With r2SCAN meta-GGA, we obtain for LiNb8O14 (Pbam) a computed band gap Eg of 0.00 eV.

Calculations on titania (TiO2) (Pnma) with HSE06 hybrid DFT yield a computed band gap Eg of 4.77 eV. In the lab, TiO2 (phase not stated) shows a band gap of 3.01 eV.

Calculations on Er8WMo7O24 (P-1) with r2SCAN+U (remark: 4f levels left out) yield a computed band gap Eg of 2.84 eV.

With r2SCAN meta-GGA, we obtain for LuFeSi (Pnma) (at the lattice parameters of ScFeSi) a computed band gap Eg of 0.00 eV.

With HSE06 hybrid DFT, we obtain for Sr3CaTc2N6 (P-3m1) a computed band gap Eg of 2.12 eV.

With DD-r2SCANH with spin-orbit coupling, we obtain for Zn(OH)2·H2O (R3) a computed band gap Eg of 8.27 eV.

With B3LYP, we obtain for BaHo2ZnO5 (Pnma) (remark: 4f levels left out) a computed band gap Eg of 5.08 eV.

With HSE06 hybrid DFT, we obtain for ordered AlAs0.2Sb0.8 (R3m) a computed band gap Eg of 1.07 eV.